Calculated properties

[r2SCAN + SOC] C11H11ClO3 (P21, No. 4): valence-band spin splitting Δv = 0.00 meV, conduction-electron spin splitting = 0.00 meV
[r2SCAN + SOC] K2ZrCl4F2 (C2/m): valence-band spin splitting Δv = 0.00 meV, valence-band spin-splitting coefficient α = 0.00 eV Å, conduction-electron spin splitting = 0.00 meV, spin-splitting strength α in the conduction band = 0.00 eV Å
[r2SCAN + SOC] Rb3Lu(BO3)2 (P-3m1): valence-band spin splitting Δv = 0.00 meV, valence-band spin-splitting coefficient α = 0.00 eV Å, conduction-electron spin splitting = 0.00 meV, spin-splitting strength α in the conduction band = 0.00 eV Å
[r2SCAN + SOC] BaBiO(AsO4) (C2/m, No. 12): valence-band spin splitting Δv = 0.00 meV, valence-band spin-splitting coefficient α = 0.00 eV Å, conduction-electron spin splitting = 0.00 meV, spin-splitting strength α in the conduction band = 0.00 eV Å
[r2SCAN + SOC] Tl4Ta2Se11 (P-1, No. 2): valence-band spin splitting Δv = 0.00 meV, valence-band spin-splitting coefficient α = 0.00 eV Å, conduction-electron spin splitting = 0.00 meV, spin-splitting strength α in the conduction band = 0.00 eV Å
[r2SCAN + SOC] RbLaTe4 (P4/nbm, No. 125): valence-band spin splitting Δv = 0.00 meV, valence-band spin-splitting coefficient α = 0.00 eV Å, conduction-electron spin splitting = 0.00 meV, spin-splitting strength α in the conduction band = 0.00 eV Å
[r2SCAN + SOC] potassium stannate (Pnma, No. 62): valence-band spin splitting Δv = 0.00 meV, valence-band spin-splitting coefficient α = 0.00 eV Å, conduction-electron spin splitting = 0.00 meV, spin-splitting strength α in the conduction band = 0.00 eV Å
[r2SCAN + SOC] Cu2HgSiTe2S2 (C2, No. 5): valence-band spin splitting Δv = 0.00 meV, valence-band spin-splitting coefficient α = 0.27 eV Å, conduction-electron spin splitting = 0.00 meV, spin-splitting strength α in the conduction band = 0.32 eV Å
[r2SCAN + SOC] K8Bi2Te (Immm, No. 71): valence-band spin splitting Δv = 0.00 meV, valence-band spin-splitting coefficient α = 0.00 eV Å, conduction-electron spin splitting = 0.00 meV, spin-splitting strength α in the conduction band = 0.00 eV Å
[r2SCAN + SOC] C5H8N4O3 (P21): valence-band spin splitting Δv = 0.00 meV, conduction-electron spin splitting = 0.00 meV
[r2SCAN + SOC] C10H6AgNO2 (P-1): valence-band spin splitting Δv = 0.00 meV, valence-band spin-splitting coefficient α = 0.00 eV Å, conduction-electron spin splitting = 0.00 meV, spin-splitting strength α in the conduction band = 0.00 eV Å
[r2SCAN + SOC] BaIn2P2 (P21/m, No. 11): valence-band spin splitting Δv = 0.00 meV, valence-band spin-splitting coefficient α = 0.00 eV Å, conduction-electron spin splitting = 0.00 meV, spin-splitting strength α in the conduction band = 0.00 eV Å
[r2SCAN + SOC] MgNbO3F (C2/m, No. 12): valence-band spin splitting Δv = 0.00 meV, valence-band spin-splitting coefficient α = 0.00 eV Å, conduction-electron spin splitting = 0.00 meV, spin-splitting strength α in the conduction band = 0.00 eV Å
[r2SCAN + SOC] Al2SnS4 (Cccm, No. 66): valence-band spin splitting Δv = 0.00 meV, valence-band spin-splitting coefficient α = 0.00 eV Å, conduction-electron spin splitting = 0.00 meV, spin-splitting strength α in the conduction band = 0.00 eV Å
[r2SCAN + SOC] TlAl3(BO3)4 (R32): valence-band spin splitting Δv = 8 meV, conduction-electron spin splitting = 0.00 meV
[r2SCAN + SOC] Be4H7F (Pmn21, No. 31): valence-band spin splitting Δv = 0.00 meV, conduction-electron spin splitting = 0.00 meV
[r2SCAN + SOC] Y2Sc4S9 (P-3c1, No. 165): valence-band spin splitting Δv = 0.00 meV, valence-band spin-splitting coefficient α = 0.00 eV Å, conduction-electron spin splitting = 0.00 meV, spin-splitting strength α in the conduction band = 0.00 eV Å
[r2SCAN + SOC] K2Na2HgAs2 (R-3m, No. 166): valence-band spin splitting Δv = 0.00 meV, valence-band spin-splitting coefficient α = 0.00 eV Å, conduction-electron spin splitting = 0.00 meV, spin-splitting strength α in the conduction band = 0.00 eV Å
[r2SCAN + SOC] BaCdP (C2/m): valence-band spin splitting Δv = 0.00 meV, valence-band spin-splitting coefficient α = 0.00 eV Å, conduction-electron spin splitting = 0.00 meV, spin-splitting strength α in the conduction band = 0.00 eV Å
[r2SCAN + SOC] β-boracite (Mg3B7O13Cl): valence-band spin splitting Δv = 2 meV, conduction-electron spin splitting = 0.00 meV
[r2SCAN + SOC] Li2ZnGeO4 (Pc): valence-band spin splitting Δv = 0.00 meV, conduction-electron spin splitting = 0.00 meV
[r2SCAN + SOC] K2CdCl3F (Immm, No. 71): valence-band spin splitting Δv = 0.00 meV, valence-band spin-splitting coefficient α = 0.00 eV Å, conduction-electron spin splitting = 0.00 meV, spin-splitting strength α in the conduction band = 0.00 eV Å
[r2SCAN + SOC] ordered Cs0.5K0.5LiTe (P4mm, No. 99): valence-band spin splitting Δv = 0.00 meV, conduction-electron spin splitting = 0.00 meV
[r2SCAN + SOC] ZnBeTe2 (Cm, No. 8): valence-band spin splitting Δv = 0.00 meV, valence-band spin-splitting coefficient α = 0.11 eV Å, conduction-electron spin splitting = 15 meV